* Li5US5 (#12): HSE06, on the structure from r2SCAN ε∞ 4.88
* YPSe3S (P-1), interstitial S, in the growth that favours it most: r2SCAN+rVV10 with HSE06 band edges (remark: further charges may be stable) charge-state +2 formation energy (EF at the VB maximum) 0.49 eV, charge-state +1 formation energy (EF at the VB maximum) 0.73 eV, charge-state 0 formation energy (EF at the VB maximum) 0.86 eV, charge-state -2 formation energy (EF at the VB maximum) 5.83 eV
* (0 1 0) BaTi8O16 surface (#2), top layer half a layer of Ba, then 2 O: r2SCAN+U Ti magnetic moment (topmost sites, within atomic spheres) 0.01 Bohr magnetons
* tetragonal Ti5Te4 (110) grown on fcc Cu (111): r2SCAN+rVV10 work of interfacial separation 1.52 J m⁻², shortest interatomic distance across the interface 2.50 Å, work function of Ti5Te4 minus that of Cu -1.22 eV
* Zr5Mo (#65): r2SCAN (remark: without LO-TO splitting) highest phonon wavenumber at q = 0 (without LO–TO splitting) 193 cm-1
* Ca3MgPt8 (#160): r2SCAN (remark: metallic, and in good metals electrons carry most of the heat) ratio of bulk to shear moduli (K/G) 2.40, longitudinal speed of sound 4.30 km s⁻¹, transverse sound velocity 2.22 km s⁻¹, average speed of sound 2.49 km s⁻¹, ΘD 281 K, minimum lattice thermal conductivity κ_min 0.70 W m-1 K-1
* Na3HI2 (Cmcm): r2SCAN V/N 29.1 Å^3/atom
* In2Ga4Bi (#10): r2SCAN density of states at the Fermi level with spin-orbit coupling 0.40 per eV per atom
* YVO3 (Pnma), (100) surface, 5.6 Å film: HSE06 surface ionisation energy 4.79 eV
* BaSr3Ge2 (Pmc21), holes: HSE06+SOC Seebeck coefficient S at T = 300 K and doping concentration 1e+18 cm⁻³ 421 μV K⁻¹, Seebeck coefficient S at T = 300 K and doping concentration 1e+19 cm⁻³ 230 μV K⁻¹, Seebeck coefficient S at T = 300 K and doping concentration 1e+20 cm⁻³ 83 μV K⁻¹
* BaWAs3 (C2/m), at 4.5 GPa: PET-OMAD-S (machine-learned potential) lowest optical phonon frequency at Γ (imaginary shown as negative) 54.85 cm-1
* LuNa2GaS4 (#82): r2SCAN lowest optical phonon frequency at Γ (imaginary shown as negative) 87.26 cm-1, relative permittivity εr (electronic contribution, averaged over directions) 3.868, zero-frequency electronic refractive index (directional average) 1.967, optical birefringence (extraordinary minus ordinary) 0.010
* Cu2HgSnSe3S (Cm), N on S's site, in the growth that favours it most: r2SCAN with HSE06 band edges charge-state 0 formation energy (EF at the VB maximum) 3.20 eV, charge-state -1 formation energy (EF at the VB maximum) 3.27 eV
* Ac2AsH2Cl (P-3m1): r2SCAN energy above the hull (EAH) 4 meV per atom, cohesive energy per atom 4.19 eV atom⁻¹, calculated density 7.15 g/cm³, ΔEf with SOC -1.535 eV atom⁻¹
* Ca2ZrTiSi2O10 (#2), V_O, Wyckoff 2i, at 0.27 0.39 0.11 in direct coordinates: HSE06 (remark: further charges may be stable) (2+/+) double donor level above the valence band 3.99 eV, (2+/+) double donor level below the conduction band 1.02 eV, (+/0) donor level above the valence band 4.08 eV, (+/0) donor level below the conduction band 0.94 eV
* Ba4Sb6O19 (#197): r2SCAN phonon free energy Fph(50 K) 66 meV per atom, phonon free energy Fph(100 K) 65 meV per atom, phonon free energy Fph(200 K) 55 meV per atom, phonon free energy Fph(298 K) 38 meV per atom, phonon free energy Fph(600 K) -50 meV per atom, phonon free energy Fph(1000 K) -223 meV per atom
* MgHgSe2 (#8): HSE06+SOC undoped Seebeck coefficient along the best-conducting direction at 900 K -463 μV K⁻¹, S (undoped, second-best conducting axis, 900 K) -692 μV K⁻¹, S (undoped, third-best conducting axis, 900 K) -678 μV K⁻¹
* CuCo2S4 (copper cobalt sulfide) (#227): r2SCAN S quadrupolar asymmetry parameter ηQ 0.00, magnitude of CQ(S) 0.715 MHz, highest zero-field quadrupole resonance frequency of the S nuclei 0.358 MHz
* BaAsF (Cmcm), -2% biaxial strain in the (001) plane: PBEsol (remark: without LO-TO splitting) highest phonon wavenumber at q = 0 (without LO–TO splitting) 261 cm-1
* FeNb5O14 (P1): r2SCAN compression modulus 166 GPa
* Hf2Ir3In2 (#166): r2SCAN wavelength of the reflectance dip 420 nm, dip reflectance 39 %
* CoNb3S6 (P6322), (10-10) surface, ending in CoNb2S4 over CoNb2S4: r2SCAN electron work function 4.50 eV
* Sc6MoBi2 (#189): r2SCAN real part ε1 of the complex permittivity for 633 nm light -0.03, imaginary relative permittivity (2nk) at 633 nm 19
* GeOSe (P21/c), holes: r2SCAN+SOC Seebeck coefficient S at T = 300 K and doping concentration 1e+18 cm⁻³ 655 μV K⁻¹, Seebeck coefficient S at T = 300 K and doping concentration 1e+19 cm⁻³ 457 μV K⁻¹, Seebeck coefficient S at T = 300 K and doping concentration 1e+20 cm⁻³ 262 μV K⁻¹, Seebeck coefficient S at T = 300 K and doping concentration 1e+21 cm⁻³ 89 μV K⁻¹
* Ca2FeRhO6 (#14): r2SCAN+U principal component of the electric field gradient at the calcium site -2.55 ×10²¹ V/m², Ca quadrupolar asymmetry parameter ηQ 0.07, magnitude of CQ(Ca) 2.52 MHz, highest zero-field quadrupole resonance frequency of the Ca nuclei 0.540 MHz, principal component of the electric field gradient at the iron site 3.09 ×10²¹ V/m², Fe quadrupolar asymmetry parameter ηQ 0.39
* Sc2CrNpO8 (Cmmm): r2SCAN shifted to the HSE06 gap computed E_onset − Eg 0.41 eV, direct absorption onset at α = 10 μm⁻¹ 3.42 eV, direct optical absorption coefficient α at λ = 589 nm 0.00 per μm, ideal solar cell efficiency for a 0.5 μm thick absorber with direct absorption only 6.2 %
* RbSbP2S6 (#4): r2SCAN+rVV10 principal component of the electric field gradient at the rubidium site -1.58 ×10²¹ V/m², Rb quadrupolar asymmetry parameter ηQ 0.66, magnitude of CQ(Rb) 5.10 MHz, highest zero-field quadrupole resonance frequency of the Rb nuclei 2.73 MHz, principal component of the electric field gradient at the antimony site -14.6 ×10²¹ V/m², Sb quadrupolar asymmetry parameter ηQ 0.16
* tetrahedral lithium iron dioxide: r2SCAN+U site magnetic moment (max.) 3.71 Bohr magnetons, magnetisation μ0M 0.00 T, min(E_non-FM) − EFM -252 meV per magnetic atom; vs measured: LiFeO2 (tetragonal, I41/amd): ordered moment 4.5 μB (for Fe, 77 K)
* P63/mmc Zr2N2S(10-10) on F-43m BN(110): r2SCAN+rVV10 with HSE06 band edges VBM of Zr2N2S relative to BN 2.10 eV, CBM of Zr2N2S relative to BN -2.26 eV
* C21H19N3O4 (P1): r2SCAN+rVV10 energy above the hull (EAH) 208 meV per atom, cohesive energy per atom 5.11 eV atom⁻¹, calculated density 1.45 g/cm³
* CuAlCl4 (cuprous tetrachloroaluminate) (#112): r2SCAN mean Bader effective charge QB of Cu 0.66 e, mean Bader effective charge QB of Al 2.45 e, mean Bader effective charge QB of Cl -0.78 e
* CuAg7 (R-3m): r2SCAN interband contribution to ε2 at 0.5 eV 7.8, interband contribution to ε2 at 0.75 eV 2.2, interband contribution to ε2 at 1 eV 0.72, interband contribution to ε2 at 1.25 eV 0.40, interband contribution to ε2 at 1.5 eV 0.24, interband contribution to ε2 at 2 eV 0.62